Simulation summary

Task: estimate the r²SCAN result for K<sub>2</sub>ScGaF<sub>6</sub> in Fm-3m.
Answer: conventional cell volume (Z = 4) 698.0 Å³ and volume per atom 17.45 Å³

Task: estimate the GGA-PBEsol result for LaAuSb<sub>2</sub> in P4/nmm.
Answer: conventional cell volume (8 atoms) 202.3 Å³ and volume per atom 25.29 Å³

Task: estimate the r²SCAN result for RbCsPb<sub>2</sub>As<sub>2</sub> in C2/m.
Answer: conventional cell volume 438.6 Å³ and number of formula units Z 2

Task: estimate the GGA-PBE result for TiPt2NiSi4 in Pm.
Answer: conventional cell volume (Z = 1) 118.3 Å³

Q: What does r2SCAN+D4 give for sodium thioarsenate in I-43m?
A: The conventional cell volume is 341.6 Å³ and the number of formula units Z is 2.

Task: estimate the r²SCAN result for GeP in R3m.
Answer: conventional cell volume (hexagonal axes, Z = 6) 274.4 Å³

Q: What does GGA-PBEsol give for Ba4AgPbP in P4/mmm?
A: The conventional cell volume is 248.5 Å³ and the number of formula units Z is 1.

Task: estimate the r2SCAN+SOC result for ruthenium aluminide in Pm.
Answer: conventional cell volume (8 atoms) 109.4 Å³

Task: estimate the r2SCAN+rVV10 result for ZnAlSbTe in Cc.
Answer: conventional cell volume 459.7 Å³, number of atoms in the cell 16 and volume per atom 28.73 Å³

Task: estimate the r²SCAN result for Ba<sub>2</sub>SrCaZr<sub>2</sub>Nb<sub>2</sub>O<sub>12</sub> in R-3.
Answer: conventional cell volume (hexagonal axes) 1724 Å³ and number of formula units Z 6

Q: What does r2SCAN+D3(BJ) give for NbW₂ReS₈ in Pmm2?
A: The conventional cell volume (Z = 1) is 215.5 Å³.

Task: estimate the r2SCAN+U result for SrCu<sub>2</sub>O<sub>3</sub> in Cmmm.
Answer: conventional cell volume (Z = 2) 158.6 Å³

Q: What does GFN1-xTB (tight binding) give for In<sub>5</sub>NP<sub>3</sub>As in Imm2?
A: The conventional cell volume (20 atoms) is 494.4 Å³.

Task: estimate the r2SCAN+D3(BJ) result for BeO2 in Pa-3.
Answer: conventional cell volume (12 atoms) 77.42 Å³ and volume per atom 6.452 Å³

Task: estimate the SevenNet-0 (machine-learned potential) result for Lu3GaSiGe3O14 in C2/m.
Answer: conventional cell volume (Z = 2) 460.7 Å³

Task: estimate the r²SCAN result for IrPt<sub>6</sub>CuSi<sub>4</sub> in P-42m.
Answer: conventional cell volume (12 atoms) 181.1 Å³

Task: estimate the GGA-PBEsol result for CeCoSi<sub>2</sub> in Cmcm.
Answer: conventional cell volume (16 atoms) 260.8 Å³

Task: estimate the rVV10 result for Ti<sub>4</sub>NbS<sub>5</sub>Se<sub>5</sub> in P3m1.
Answer: conventional cell volume 316.0 Å³, number of formula units Z 1 and volume per atom 21.07 Å³

Task: estimate the MACE-MPA-0 (machine-learned potential) result for RuNiGeSi in Pm.
Answer: conventional cell volume 109.6 Å³, number of atoms in the cell 8 and volume per atom 13.71 Å³

Q: What does PET-OMat-S+D3(BJ) (machine-learned potential) give for stibnite Sb2S3 in Pnma?
A: The conventional cell volume (Z = 4) is 467.7 Å³ and the volume per atom is 23.39 Å³.

Q: What does r2SCAN+U give for CaYFe<sub>2</sub>O<sub>6</sub> in P2<sub>1</sub>/m?
A: The conventional cell volume is 220.8 Å³, the number of atoms in the cell is 20 and the volume per atom is 11.04 Å³.

Q: What does GGA-PBEsol give for Ta<sub>2</sub>Ir<sub>5</sub>Fe in Amm2?
A: The conventional cell volume (Z = 2) is 228.3 Å³ and the volume per atom is 14.27 Å³.

Q: What does DFT-LDA give for GeSi<sub>6</sub>C in P3m1?
A: The conventional cell volume is 138.6 Å³ and the number of formula units Z is 1.

Task: estimate the GGA-PBE result for GeSiCSn in Pmm2.
Answer: conventional cell volume 76.38 Å³ and number of atoms in the cell 4

Q: What does HSE give for Al<sub>6</sub>Si<sub>5</sub> in R-3c?
A: The conventional cell volume (hexagonal axes, Z = 6) is 1265 Å³.

Task: estimate the PET-OMAD-S (machine-learned potential) result for TiNb<sub>4</sub> in C2/m.
Answer: conventional cell volume (Z = 2) 172.8 Å³

Q: What does PET-OMat-S+D3(BJ) (machine-learned potential) give for Ag<sub>4</sub>Al<sub>3</sub>GaSe<sub>4</sub>Te<sub>4</sub> in C2?
A: The conventional cell volume is 868.4 Å³ and the number of atoms in the cell is 32.

Q: What does r²SCAN give for Sc<sub>3</sub>TaO<sub>7</sub> in Amm2?
A: The conventional cell volume is 510.4 Å³ and the number of atoms in the cell is 44.

Q: What does r2SCAN+rVV10 give for Ba2NdAlO5 in P21?
A: The conventional cell volume is 296.5 Å³ and the number of atoms in the cell is 18.

Task: estimate the r²SCAN result for Mg<sub>6</sub>Sn<sub>2</sub>NH in Fm-3m.
Answer: conventional cell volume 679.2 Å³, number of atoms in the cell 40 and volume per atom 16.98 Å³

Task: estimate the r2SCAN+rVV10 result for Nd<sub>2</sub>Zr<sub>3</sub>O<sub>8</sub>Cl<sub>2</sub> in Pbcn.
Answer: conventional cell volume 957.0 Å³ and number of atoms in the cell 60

Task: estimate the DFT-LDA result for NbMoS<sub>4</sub> in P-6m2.
Answer: conventional cell volume (6 atoms) 105.2 Å³